crystal	space group	functional	cell volume [Å³]	number of atoms in the cell
barium strontium scandium fluoride (BaSrSc2F10)	C2, no. 5	PBEsol	499.9	28